Simulation summary

SrMg2P2 (P-3m1) / PBEsol, with HSE06's band energies / hole weighted mobility μw (mobility × DOS mass^(3/2)): 59 cm2/V·s / in-plane hole mobility (ab plane of a tetragonal, trigonal or hexagonal crystal): 48 cm2/V·s